Calculated properties

Q: What does r²SCAN give for SrAl2Ge2O8 (P-3)?
A: The band center of the strongest IR absorption is 781 cm⁻¹, the IR intensity of the most intense mode is 2835 km/mol, the total intensity of the IR-active modes is 7574 km/mol and the highest infrared-active longitudinal optical mode frequency is 1148 cm⁻¹.

Q: What does HSE06 give for a random alloy of PbTe0.257Se0.743 (Fm-3m)?
A: The theoretical electronic band gap is 0.80 eV.

Q: What does r²SCAN give for Ge3Pd4Sr2Y (#115)?
A: The spectral reflectance R(λ) at 450 nm is 42 %, the spectral reflectance R(λ) at 550 nm is 48 %, the spectral reflectance R(λ) at 633 nm is 52 % and the spectral reflectance R(λ) at 650 nm is 52 %.

Task: estimate the r²SCAN result for GaPd6Sn2 (#189).
Answer: heat of formation -0.56 eV per atom

Task: estimate the r²SCAN+rVV10 result for Ba3CeS6Sc (#167).
Answer: nearest-neighbour bond length d(Sc–S) 2.60 angstrom, nearest-neighbour bond length d(Ce–S) 2.85 angstrom and nearest-neighbour bond length d(Ba–S) 3.17 angstrom

Q: What does r²SCAN with HSE06 band edges give for the TiAl–GaAs (110) interface (remark: this method failed a lab check: a barrier's change between two contacts on one III–V crystal; this method failed a lab check: a barrier's change between two nitrides or other such compounds on Si or Ge)?
A: The electron injection barrier is 0.31 eV and the hole injection barrier is 0.92 eV.

Q: What does r²SCAN give for Al3CZr3 (#227)?
A: The density ρ is 5.12 g/cm³, the formation energy with respect to competing phases is 79 meV/atom, the atomization energy per atom is 5.70 eV per atom and the DOS at the Fermi level is 0.76 per eV per atom.

Task: estimate the r²SCAN, from the optical spectrum result for PtSi2 (Pnnm).
Answer: ħω_p (Drude) 4.05 eV